Computed values

[rev-vdW-DF2] pyrite-type PtSb₂: P-wave velocity = 4.20 km/s, transverse sound speed cT = 2.34 km/s, characteristic Debye temperature Θ = 270 K [experimental value: Debye temperature = 325 K (single crystal, 300 K, calorimetric, approximate, heat capacity)]
[HSE] NaMoO(PO₄) (No. 15): calculated minimum direct band gap = 0.83 eV
[r2SCAN with HSE06 band edges] CuAl₃P₂Se₂ (No. 115), Mg_Cu center: transition level ε(1+/0) measured from the VBM = 1.83 eV, transition level ε(1+/0) measured down from the CBM = 0.08 eV
[PET-OMat-S (machine-learned potential)] CuMn₂SnO₆ (No. 146): min. optical phonon freq. at Γ (imag. as negative) = 123.1 1/cm
[HSE] PrCd3P3 (P63/mmc) (remark: 4f levels left out): calculated band gap = 1.0 eV
[SevenNet-l3i5 (machine-learned potential)] Ba3Tb2O5Cl2 (I4/mmm) (remark: without LO-TO splitting): highest-frequency Γ mode without LO–TO splitting = 669 1/cm
[r²SCAN] Cs₃KHf₂O₆ (No. 40): ε∞ (r2SCAN) = 3.19
[r2SCAN + SOC] Hf₂ZrNi₄Bi₂Sb₂ (No. 121), free holes (remark: The undoped crystal's own electrons and holes change the coefficient by 10 μV/K or more up to 10¹⁸ per cm³ at 600 K and up to 10¹⁹ at 900 K, and the second set's often at heavier doping and lower temperature too. Those values, of which some even have their sign reversed, hang on the gap, and on giving electrons and holes the same relaxation time. HSE06 gives these bands a gap of 0.61 eV): thermoelectric power at 900 K and a carrier density of 1e+18 cm⁻³ = -18 μV/K, thermoelectric power at 900 K and a carrier density of 1e+19 cm⁻³ = 230 μV/K, thermoelectric power at 900 K and a carrier density of 1e+20 cm⁻³ = 282 μV/K, thermoelectric power at 900 K and a carrier density of 1e+21 cm⁻³ = 128 μV/K
[HSE] Si₂BP (No. 33): calculated minimum direct band gap = 1.09 eV, crystal density = 2.69 g/cc, energy relative to the most stable decomposition products = 53 meV atom⁻¹
[MACE-MPA-0 (machine-learned potential)] MnIrRhSn (No. 47), cell parameters taken from MnCoIrSn (remark: without LO-TO splitting): highest-frequency Γ mode without LO–TO splitting = 260 1/cm
[HSE] pyrite-type PdN₂: calculated band gap = 0.2 eV
[r2SCAN+rVV10 and r2SCAN] BaAu₂GeSe₃S (No. 1): wavenumber of the most intense infrared band = 357 1/cm, maximum IR mode intensity = 245 km/mol, ΣI_IR = 1074 km/mol, highest polar LO phonon frequency = 369 1/cm